DFT results

crystal	symmetry	system	experiment	method	remark	result
Mn5Sn	Cmmm	-	-	PET-OMat-S (machine-learned potential)	-	lowest q = 0 optical phonon frequency ν_opt (minus sign if imaginary) 134.0 cm-1
cubic HfN (100) on top of cubic BeS (100)	-	-	-	r2SCAN+rVV10	this method failed a lab check: work of separation	interface separation energy 1.49 J/m²
non-crystalline S0.74As0.26	-	-	-	a learned potential	-	density 2.623 g/cm^3; number density n 36.568 atoms/nm³; mean coordination number 2.258
ScPd7	Fm-3m	-	-	r²SCAN	-	Sc 3d electron count per atom (filled states) 1.6; E_F-referenced center of mass of the occupied Sc 3d partial DOS -2.98 eV; Pd 4d electron count per atom (filled states) 9.3; E_F-referenced center of mass of the occupied Pd 4d partial DOS -2.63 eV
BaAs2P	C2/m	-	-	PET-OMAD-S (machine-learned potential)	without LO-TO splitting	top zone-centre optical mode 413 cm-1
Rb3Tl2US6	C2/m	-	-	r2SCAN+rVV10	-	D(E_F) with spin-orbit interaction 0.31 per eV per atom
BaLaAgTe3	P21/m	-	-	r2SCAN+rVV10 and r2SCAN	-	position of the strongest infrared absorption band 115 cm-1; intensity of the strongest IR band 327 km/mol; infrared intensity sum 963 km/mol; highest polar longitudinal optical phonon frequency 164 cm-1
wurtzite GaAs	-	sheared by +2.25% between the [0001] and [11-20] axes	unstrained GaAs (F-43m): band gap 1.4 eV (300 K)	PBEsol	-	calculated lowest direct band-gap energy E_dir 0.411 eV
C8H10BaN4O8	P-1	-	-	r2SCAN+rVV10	-	bulk modulus B_0 36 GPa
La4Zr3O12	P1	interstitial Zr	-	r2SCAN with HSE06 band edges	-	trap level E_t − E_v (0/+) 4.48 eV; trap depth E_c − E_t (0/+) 0.99 eV; trap level E_t − E_v (-/0) 4.62 eV; trap depth E_c − E_t (-/0) 0.85 eV; trap level E_t − E_v (2-/-) 4.80 eV; trap depth E_c − E_t (2-/-) 0.67 eV
Hf2Ni2Ag	P4/mbm	-	-	r²SCAN	-	real part of the dielectric constant at a wavelength of 633 nm 2.5; imaginary part of the dielectric function at 633 nm 20
C15H11BrO3S	P-1	-	-	r2SCAN+rVV10	-	effective electron mass m*_e (∥ [1−1−1]) 1.9 m_e
Sr3Mg7Ge4	C2/m	-	-	r²SCAN	-	g(E_F) 0.28 per eV per atom
non-crystalline Si-C (27 at.% C, balance Si, 2.516 g/cm3)	-	-	-	r2SCAN+rVV10	a learned potential made the glass	Young's modulus E 163.565 GPa; average nearest-neighbor bond length 2.130 angstrom; formation energy E_f 0.260 eV atom⁻¹; pressure -3.939 GPa
thortveitite-type Mn2P2O7	C2/m	-	-	r2SCAN+U	-	total magnetic moment per atom 0.00 μB/atom
Na3CePr2S6	C2/m	-	-	r2SCAN+rVV10	-	energy separation to the next valence band of the same spin 1.96 eV; magnitude of the VBM offset between spin channels 1.95 eV
Lu2Fe2O7	Fd-3m	-	-	r2SCAN+U	-	saturation magnetization 0.77 T; spin polarisation at the Fermi level 100 %
Pb2Zr3O8	C2/m	(010) biaxial strain, ε = +1.5%	-	PET-MAD-S 1.6 (machine-learned potential)	-	average volume per atom 16.5 A^3/atom
Li2TeCl6	P-31m	-	-	r2SCAN+rVV10	-	density 2.97 g/cm^3; formation energy with respect to competing phases 49 meV/atom; atomisation energy per atom 2.86 eV atom⁻¹
VCo2Zn	Fm-3m	-	-	r²SCAN	-	volume-normalised absorption cross-section of a small spherical particle in water over 400–700 nm 7.3 μm²/μm³; volume-normalised absorption cross-section of a small spherical particle in water over 700–1350 nm 3.1 μm²/μm³
Ru2Si	Pnma	-	-	HSE06	doubtful: it includes the strain energy of another functional's geometry	formation energy from the elements -0.51 eV atom⁻¹
Sr3Al4O9	P-1	(010) surface plane, O termination above Al, from the bulk band edges	-	r²SCAN	-	surface ionization energy 6.62 eV
alpha-Al2O3	R-3c	C at the Al position next to Y at the Al position	-	HSE06	the host may rearrange around C_Al–Y_Al(+3); shallow levels aren't counted	maximum stable charge 3 e
PtAg2	Cmcm	(131) surface plane, slab: large	-	r²SCAN	-	O adsorption energy (r2SCAN) 1.49 eV; adsorption energy of OH calculated with the r²SCAN functional 0.30 eV; E_ads(O) − E_ads(OH) (r²SCAN) 1.19 eV